Calculated properties

HfFeGa2 (Cmcm) / HSE06 (remark: doubtful) / unit cell volume (16 atoms) 258.9 Å³
Nb2YbBa3O9 (P-3m1, No. 164) / r²SCAN / unit cell volume (Z = 1) 219.8 Å³
AlIn3P4 (P-4m2, No. 115) / GFN1-xTB (tight binding) / volume of the conventional unit cell 200.6 Å³ / number of atoms in the cell 8
InPtSr6Ba2 (Fm-3m, No. 225) / r²SCAN / volume of the unit cell (40 atoms) 2058 Å³